Calculated properties

compound  symmetry  system  functional  remark  result
chalcopyrite silver gallium diselenide  -  holes  HSE06+SOC  -  max. power factor/τ (T = 300 K) 8.7 ×10¹⁰ W/(m K² s); max. power factor/τ (T = 600 K) 27 ×10¹⁰ W/(m K² s); max. power factor/τ (T = 900 K) 43 ×10¹⁰ W/(m K² s)
monoclinic Al(OH)2Cl·2H2O  No. 15  -  r2SCAN+rVV10  -  average on-site IFC (Al) 373 N/m; average on-site IFC (O) 540 N/m; average on-site IFC (H) 269 N/m; average on-site IFC (Cl) 42 N/m
Ho3GaO6  Cmc21  (110) surface, slab: large  the study of adsorption in HSE06+D4 (starting from r2SCAN's structures)  at this coverage  energy of adsorption of hydrogen from D4-corrected HSE06 1.09 eV
Cd4ZnTe5  R3m  interstitial H  r2SCAN+rVV10 with HSE06 band edges  -  E(-/+) - E_VBM 0.89 eV; E_CBM - E(-/+) 0.68 eV
Y4Zr3O12  P-1  -  r²SCAN  -  electron effective mass me* (3° off the b-axis) 3.2 m₀; electron mass 7° off the c-axis 13 m₀; effective electron mass at 4° to the a* axis 32 m₀
Ba2AgAu  P21/m  -  r²SCAN  -  unscreened Drude plasma energy 2.69 eV; minimum unscreened plasma energy over polarizations 2.41 eV; energy of the lowest-lying plasmon 7.55 eV; plasmonic figure of merit −ε′/ε″ at 633 nm 0.59; solar absorptance of an opaque sample 44 %; daylight transmission at 10 nm thickness 50 %
hexagonal ZnZr5Sb3  No. 193  -  r²SCAN  -  ρλ along the worst axis 30.5 ×10⁻¹⁶ Ω m²
rhombohedral PaCe3Li3S8  No. 166  -  r²SCAN  -  energy above the convex hull 59 meV per atom; cohesive energy Ec 5.13 eV per atom; mass density 4.26 g cm⁻³; ΔEf with SOC -2.014 eV per atom